T′-Nd2CuO4 in I4/mmm
functional: PBE+D3
lattice parameter a: 3.953 Å
c-axis length: 12.249 Å
experimental value: a = 3.942, c = 12.165 Å (tetragonal, ceramic, 298 K, powder X-ray diffraction)

V$_7$O$_{13}$ in P1
functional: r2SCAN+U
stiffness coefficient c$_{11}$: 313 GPa
stiffness coefficient c$_{12}$: 142 GPa
stiffness coefficient c$_{13}$: 132 GPa
stiffness coefficient c$_{22}$: 365 GPa
stiffness coefficient c$_{23}$: 115 GPa
stiffness coefficient c$_{33}$: 322 GPa

Ta$_4$NiP in P4/mcc
functional: r2SCAN
Drude plasma frequency in the a direction: 2.6 eV
c-axis plasma frequency: 4.1 eV

CsBiO$_2$ in C2/c, CB electrons
functional: r2SCAN with spin–orbit coupling
(PF/τ)_max (300 K, abs(S) ≥ 100 μV/K): 9.8 ×10¹⁰ W/(m K² s)

BaCa$_2$VF$_8$ in P2/m
functional: r2SCAN+U
magnitude of the Ca quadrupole coupling constant: 2.47 MHz
highest pure quadrupole resonance frequency of calcium: 0.519 MHz
EFG tensor eigenvalue V$_{zz}$ for V: -1.15 ×10²¹ V/m²
EFG asymmetry parameter η at the V site: 0.12
magnitude of the V quadrupole coupling constant: 1.44 MHz
highest pure quadrupole resonance frequency of vanadium: 0.308 MHz

B-Ta$_2$O$_5$ in C2/c, -4.5% uniaxial strain along [100], other dimensions held
functional: HSE06
average electron effective mass: 1.21 m0

Y$_3$Ru$_2$In in P4/mmm
functional: SevenNet-l3i5 (machine-learned potential)
minimum optical phonon frequency ω$_{min}$ at the Γ point (imaginary modes negative): 46.87 1/cm

interface between Ni(111) and Mo$_2$N(001)
functional: r2SCAN+rVV10
equilibrium interface separation d$_{eq}$: 2.10 Å